{"compound": "Co3Rh5", "space_group": "P4/mmm", "system": "on the lattice of Co3Pd5", "method": "HSE06", "electronic density of states near the Fermi level (within about 0.2 eV) [states/eV per atom]": 0.539, "spin polarisation of the electronic states near the Fermi level [%]": -49.78, "largest on-site spin moment [Bohr magnetons]": 2.319}
{"compound": "GaZnV6", "space_group": "No. 38", "method": "r2SCAN", "vanadium 3d density of states at the Fermi energy per eV per vanadium atom": 0.86, "zinc 3d density of states at the Fermi energy per eV per zinc atom": 0.024, "gallium 4s density of states at the Fermi energy per eV per gallium atom": 0.021, "gallium 4p density of states at the Fermi energy per eV per gallium atom": 0.23}